Calculated properties

Q: What does DFT (r2SCAN) give for LiTcO4 (lithium pertechnetate) [Cmcm]?
A: The E_f is -1.8 eV atom⁻¹.

Q: What does r2SCAN+rVV10 give for La3RuBr3 [I4132]?
A: The imaginary part of the interband dielectric function at 0.5 eV is 12, the imaginary part of the interband dielectric function at 0.75 eV is 8.7, the imaginary part of the interband dielectric function at 1 eV is 5.2, the imaginary part of the interband dielectric function at 1.25 eV is 2.1, the imaginary part of the interband dielectric function at 1.5 eV is 4.0 and the imaginary part of the interband dielectric function at 2 eV is 6.0.

Task: estimate the DFT (LDA) result for BaYCu2Pb2 [P-3m1].
Answer: average DOS within approximately ±0.2 eV of the Fermi level 0.450 states/eV per atom

Task: estimate the DFT (r2SCAN) result for SrPtSi [P213].
Answer: unscreened Drude ħω_p 2.75 eV, position of the lowest plasmon resonance 12.48 eV, opaque-surface solar absorptance α_sol 50 %, T_lum (film thickness 10 nm) 27 % and mean interband ε″ (800–2500 nm) 22